First-principles data

* Y2Zr3Si4 (space group P41212), (110) slab, slab: large: DFT-r2SCAN O adsorption energy (r2SCAN) -3.669 eV